First-principles data

Sr2Au4Ga3Si in P-4m2 / r2SCAN / Im ε_inter at ħω = 3 eV: 5.6 / Im ε_inter at ħω = 5 eV: 6.0